P63/mmc Cr2AlC(0001) on Fm-3m PbSe(111) | r²SCAN+rVV10 | shortest distance across 2.39 Å
film of Pnma GeS(001) on P4₁2₁2 SiO₂(001) | r²SCAN+rVV10 | shortest distance across 1.86 Å | interface dipole -2.05 eV
I4/mcm Cr5B3(112) on Fm-3m PbS(111) | r²SCAN+rVV10 | shortest distance across 1.85 Å
film of Cmcm NiB(110) on Pmc2₁ AlInN₂(100) [wurtzite (11-20)], lattice match 2 | r²SCAN+rVV10 | shortest distance across 1.96 Å | interface dipole 0.792 eV
film of Fd3̄m LuRh₂(110) on P2₁/m HfSe₃(001) | r²SCAN+rVV10 | shortest distance across 2.54 Å | interface dipole -0.70 eV
P63mc MoN(10-10) on P4/nmm BiOF(001) | r²SCAN+rVV10 | shortest distance across 2.18 Å
film of I4̄2d SiO₂(100) on Pnma ThSe₂(101) | r²SCAN+rVV10 | shortest distance across 2.11 Å
film of P4/mmm FeNi(101) on Pnma GeS(100) | r²SCAN+rVV10 | shortest distance across 2.28 Å | interface dipole 0.96 eV